First-principles data

We ran DFT-r2SCAN on NiPd6In5 intermetallic (Immm) and found that its nickel electric field gradient (V_zz) is -3.81 ×10²¹ V/m², its Ni quadrupolar asymmetry parameter η_Q is 0.58, its modulus of the nickel nuclear quadrupole coupling e²Qq/h is 14.9 MHz and its highest NQR transition frequency for Ni is 7.88 MHz.

When BaSi2 (orthorhombic BaSi2 type, Pnma) is measured, the density is 3.54 g/cm³. We ran DFT-r2SCAN on BaSi2 (I41/amd) and found that its ρ_calc is 4.14 g/cc, its decomposition energy ΔE_d (compound minus competing phases) is 74 meV/atom, its atomisation energy per atom is 4.17 eV atom⁻¹ and its density of states at the Fermi energy is 0.32 per eV per atom.

When the magnesium rhodium phosphide Mg2Rh5P3 (Cmc2_1) is calculated with DFT-r2SCAN, the average QTAIM charge of Mg is 1.65 e, the average QTAIM charge of Rh is -0.44 e and the average QTAIM charge of P is -0.37 e.

We ran DFT-r2SCAN on Zr2RuCu intermetallic (P4/mmm) and found that its shear modulus μ is 51.3 GPa, its elastic modulus is 139 GPa, its Poisson's coefficient ν is 0.35, its ρ_calc is 8.32 g/cc, its incompressibility K is 157 GPa and its A_U is 0.86.

We ran DFT-r2SCAN on ZrFe4Al8 intermetallic (I4/mmm) and found that its centroid of the Zr-projected phonon DOS is 145 cm⁻¹, its centroid of the Fe-projected phonon DOS is 230 cm⁻¹ and its centroid of the Al-projected phonon DOS is 288 cm⁻¹.

When PtGeSe (Pca2_1) is calculated with DFT-r2SCAN, the root-mean-square displacement of Pt along one axis at 298 K is 0.058 Å, the root-mean-square displacement of Ge along one axis at 298 K is 0.066 Å and the root-mean-square displacement of Se along one axis at 298 K is 0.064 Å.

We ran DFT-r2SCAN on SmScGe2O7 (C2) and found that its effective electron mass at 21° to the c direction is 0.43 m_e and its effective mass of electrons in the plane perpendicular to that direction is 0.53 m_e.

When the (101) surface of LiCaUF8 (I-4) (ending in F over Li and, on the other side, ending in F over F and F) is calculated with r2SCAN+U, the mean surface excess energy per unit area is 0.35 J/m2 and the directionally averaged mean tensile surface stress f is -0.3 N/m.

When the calcium lanthanum vanadium oxide CaLa2VO6 (P2_1/c) is calculated with r2SCAN+U and HSE06, the maximum polar-mode LO frequency ω_LO is 691 cm⁻¹.

When the bismuth molybdenum oxide Bi6MoO12 (R-3) is calculated with AMSET without the carriers' screening of phonons (r2SCAN's bands fitted to HSE06's, with spin-orbit coupling), the AMSET-calculated electron mobility μ_e at 900 K is 1 cm²/Vs, the n-type PF_max at 900 K calculated with AMSET is 3.3 μW/(cm K²), the AMSET-predicted Seebeck coefficient α at 900 K for 10¹⁹ cm⁻³ electron doping is -501 μV K⁻¹, the ZT at optimal n-type doping (T = 900 K, assumed κ_L) is 0.25, the μ_e (AMSET, 900 K, second-best axis) is 1 cm²/Vs and the polar optical phonon scattering rate of electrons in the pure crystal at 900 K is 735.9 per ps.

When the indium gold phosphide In2Au3P5 (R3m) is calculated with MACE-MPA-0 (machine-learned potential), the lowest zone-center optical phonon frequency (negative if imaginary) is 17.81 cm⁻¹.

When La2Pd7Al12 intermetallic (P-6) is calculated with DFT-r2SCAN, the lanthanum 5d occupation number per atom is 2.2, the mean energy of the filled lanthanum 5d states measured from the Fermi level is -2.41 eV, the lanthanum 4f occupation number per atom is 0.2, the mean energy of the filled lanthanum 4f states measured from the Fermi level is -1.90 eV, the palladium 4d occupation number per atom is 9.3 and the mean energy of the filled palladium 4d states measured from the Fermi level is -4.09 eV.

We ran DFT-r2SCAN on Zr10Ge7 (P-31m) and found that its T_c using a Morel–Anderson pseudopotential μ* of 0.10 is 0.19 K and its T_c using a Morel–Anderson pseudopotential μ* of 0.16 is 0.00 K.

When I substituting for Te (site 3 of 5) in Sb4SeTe5 (Cm) (1 in 15) is calculated with rVV10, the unit-cell parameter a is 7.678 Å, the cell length b is 4.363 Å, the cell parameter along the c axis is 20.05 Å, the average nearest-neighbor distance at the 6-coordinate dopant site is 3.375 Å and the change in average atomic volume is 0.681 %.

We ran r2SCAN+U+rVV10 on V2Te2O7F2 (P-1) and found that its formation enthalpy is -1.99 eV atom⁻¹.

When the strontium scandium oxide Sr3Sc2O6 (I4/mmm) is calculated with DFT-r2SCAN, the shortest Sc–O bond length is 1.95 Å and the shortest Sr–O bond length is 2.41 Å.

We ran DFT-r2SCAN on Sr2RhZrO6 (Fm-3m) and found that its mean Rh spin magnetic moment including the spin polarization it induces is 1 μ_B.

We ran DD-RSH-CAM on the scandium self-interstitial in scandium gallium oxide Sc3GaO6 (R-3) and found that its E(1+/0) - E_VBM is 6.59 eV and its E_CBM - E(1+/0) is 1.24 eV.

When the strontium lanthanum ruthenium oxide Sr2LaRuO6 (P2_1/c) is calculated with DFT-r2SCAN, the K/μ is 2.56, the longitudinal sound velocity is 5.94 km/s, the shear-wave speed c_s is 3.01 km/s, the average elastic wave velocity v_m is 3.37 km/s, the Θ_D is 410 K and the κ_min is 1.1 W/(m K).

We ran r2SCAN+rVV10 on the silver copper selenide AgCuSe6 (C2/m) (-1% biaxial strain in the (100) plane) and found that its largest Ag–ligand distance in the first coordination shell is 2.636 Å and its out-of-plane strain normal to (100) is 1.151 %.

When TlTmSe2 (R-3m) is calculated with DFT-HSE06 (remark: 4f levels left out), the theoretical band gap is 1.57 eV.

When Sr2CaZn3 (P4/mmm) is calculated with DFT-r2SCAN, the product of resistivity and electron mean free path along the least favourable axis is 18.1 ×10⁻¹⁶ Ω m².

We ran PET-OMat-S (machine-learned potential) on TiCr2 intermetallic (Fd-3m) and found that its Hill shear modulus is 61.56 GPa, its aggregate Young's modulus Y (VRH) is 166.9 GPa, its elastic stiffness coefficient c11 is 263.9 GPa, its elastic stiffness coefficient c12 is 157.9 GPa, its elastic stiffness coefficient c44 is 68.04 GPa and its Poisson's ratio (Voigt–Reuss–Hill average) is 0.356.

When hole transport in barium lanthanum silver selenide Ba2LaAg5Se6 (C2/m) is calculated with r2SCAN + spin-orbit coupling, the maximum S²σ/τ at 300 K is 3.7 ×10¹⁰ W/(m K² s), the maximum S²σ/τ at 600 K is 8.5 ×10¹⁰ W/(m K² s) and the maximum S²σ/τ at 900 K is 16 ×10¹⁰ W/(m K² s).

We ran r2SCAN with HSE06 band edges on a substitutional manganese impurity at the strontium site in Sr3B2S6 (C2/c) (site 8f at 0.16 0.49 0.59) and found that its zero-phonon energy for hole capture at a centre of charge -1 is 2.38 eV, its relaxation energy for hole capture in charge state -1 is 1.09 eV, its average phonon energy ⟨ħω⟩ for hole trapping at a defect of charge -1 is 49 meV, its lower-bound estimate of the Huang–Rhys parameter S for hole trapping in charge state -1 is 22.3, its classical barrier for nonradiative hole capture in charge state -1 is 0.38 eV and its peak photon energy emitted if hole capture by the -1 charge state is radiative is 1.29 eV.

When the neutral carbon self-interstitial in Si5C3 (P3m1) (32-atom cell) is calculated with SCAN, the density of states N(E) averaged over approximately E_F ± 0.4 eV is 0.130 states/eV per atom.

When the niobium gallium antimonide Nb5Ga2Sb (I4/mcm) is calculated with DFT-r2SCAN, the C11 is 343 GPa, the C12 is 94.9 GPa, the C13 is 109 GPa, the C33 is 296 GPa, the C44 is 99.4 GPa and the C66 is 98.5 GPa.

When the (110) surface of Cr3Co (Pm-3n) (ending in Cr over Co and, on the other side, ending in Cr over Cr and Co) is calculated with DFT-r2SCAN, the mean surface excess energy per unit area is 2.74 J/m2 and the directionally averaged mean tensile surface stress f is -1.1 N/m.

We ran DFT-r2SCAN on YNi6Pd6 intermetallic (Immm) and found that its shortest Ni–Ni bond length is 2.45 Å, its shortest Ni–Pd bond length is 2.54 Å and its shortest Y–Pd bond length is 2.91 Å.

We ran HSE06 + spin-orbit coupling on hole transport in AgIn2SbTe2 (I-4m2) and found that its absolute Seebeck coefficient S(T = 300 K) at doping level N = 1e+18 cm⁻³ is 383 μV K⁻¹, its absolute Seebeck coefficient S(T = 300 K) at doping level N = 1e+19 cm⁻³ is 213 μV K⁻¹, its absolute Seebeck coefficient S(T = 300 K) at doping level N = 1e+20 cm⁻³ is 90 μV K⁻¹ and its absolute Seebeck coefficient S(T = 300 K) at doping level N = 1e+21 cm⁻³ is 27 μV K⁻¹.

When the cesium potassium bismuth chloride Cs2KBi2Cl9 (P321) is calculated with r2SCAN+rVV10, the modulus of the potassium nuclear quadrupole coupling e²Qq/h is 1.25 MHz, the highest NQR transition frequency for K is 0.626 MHz, the bismuth electric field gradient (V_zz) is -5.96 ×10²¹ V/m², the Bi quadrupolar asymmetry parameter η_Q is 0.00, the modulus of the bismuth nuclear quadrupole coupling e²Qq/h is 60.8 MHz and the highest NQR transition frequency for Bi is 10.1 MHz.

As measured, NbB2 (P6/mmm) has a = 3.1, c = 3.31 Å (C32) and a density of 6.97 g/cm³ (hexagonal). We ran DFT-r2SCAN on AlB2-type NbB2 (P6/mmm) and found that its unit-cell parameter a is 3.103 Å, its cell parameter along the c axis is 3.322 Å, its ρ_calc is 6.867 g/cc, its ⟨d_NN⟩ is 2.008 Å, its shortest bond length from Nb to its first coordination sphere is 2.443 Å and its largest Nb–ligand distance in the first coordination shell is 2.443 Å.